r2SCAN meta-GGA run on Hf4C3As (space group P63/mmc, #194) finished: ρ × λ (worst axis) = 91.8 ×10⁻¹⁶ Ω m²
r2SCAN meta-GGA run on Hg2Al2C (space group R-3m, #166) finished: formation energy from the elements = 0.03 eV atom⁻¹